Calculated properties

Task: estimate the r2SCAN+rVV10 result for Pr₂NCl₃ in Ibam.
Answer: volume of the unit cell (Z = 4) 569.5 Å³

Task: estimate the rev-vdW-DF2 result for 4H-tin disulfide.
Answer: volume of the conventional unit cell 138.4 Å³, number of formula units Z 2 and volume per atom 23.07 Å³